Calculated properties

Crystal & Symmetry & Case & Method & MLIP-predicted mean relative line width of the phonon modes at 300 K from the Peierls-Boltzmann equation [%] \\
\hline
cubic Cs4 O4 Sn1 & P$\bar{4}$3n & temperature: 300 & Boltzmann equation in PET-MAD, on a structure that the potential relaxed and DFT didn't & 17.40 \\